{"formula": "TaZnAl2", "sg": "#119", "xc": "r2SCAN", "electronic density of states near the Fermi level (within about 0.2 eV) [states/eV per atom]": 0.318, "avg. Fermi velocity vF [10⁵ m/s]": 5.874, "G_Hill [GPa]": 92.09, "Young's modulus E in the Hill approximation [GPa]": 226.0, "ΔE relative to I4/mmm [meV per atom]": 6.63, "Poisson's ratio (Voigt–Reuss–Hill average)": 0.227}